First-principles data

Sn4Ta2O9 (P3m1) | r²SCAN+rVV10 | cell volume: 238.8 Å³ | number of atoms in the cell: 15 | volume per atom: 15.92 Å³
TaSi (P6̄m2, no. 187) | HSE06 hybrid DFT | cell volume (Z = 1): 31.58 Å³
GaIrHf (F4̄3m, no. 216) | DFT-LDA | cell volume: 222.6 Å³ | number of formula units Z: 4
GeSeS₃ (C2/c, no. 15) | r²SCAN+rVV10 | cell volume: 1013 Å³ | number of formula units Z: 8
RhPtScMg (F4̄3m, no. 216) | DFT-LDA | cell volume: 244.4 Å³ | number of formula units Z: 4 | volume per atom: 15.28 Å³
GaScS₃ (P2₁/m, no. 11) | rVV10 | cell volume (10 atoms): 231.3 Å³ | volume per atom: 23.13 Å³
AgAuTa (P4/nmm, no. 129) | DFT-LDA | cell volume: 99.54 Å³ | number of atoms in the cell: 6
AgCu₃ (I4/mmm, no. 139) | EAM (force field) | cell volume: 108.2 Å³ | number of formula units Z: 2